Computed values

r²SCAN run on HgMnGeS3 (Cmcm) finished: enthalpy of formation = -0.4 eV atom⁻¹
r²SCAN run on cubic lithium calcium copper fluoride Li4CaCu3F12 (Im-3, #204) finished: enthalpy of formation = -2.7 eV atom⁻¹
r²SCAN run on Ce3Co11B4 (P6/mmm) finished: enthalpy of formation = -0.3 eV atom⁻¹
r²SCAN run on ScZrTi2Bi2 (I4mm) finished: enthalpy of formation = -0.4 eV atom⁻¹
r²SCAN run on tetragonal Y2Pd3AuSn4 intermetallic (P-4m2, #115) finished: enthalpy of formation = -0.7 eV atom⁻¹
DFT-LDA run on cubic cesium gold chloride Cs4AuCl3 (Pm-3m, #221) finished: enthalpy of formation = -1.6 eV atom⁻¹
r2SCAN+rVV10 run on monoclinic hafnium nickel arsenide Hf2NiAs (P21/m, #11) finished: enthalpy of formation = -0.9 eV atom⁻¹
r²SCAN run on tetragonal CoCuC4N4Se4 (I-4, #82) (remark: doubtful: it includes the strain energy of another functional's geometry) finished: enthalpy of formation = 0.3 eV atom⁻¹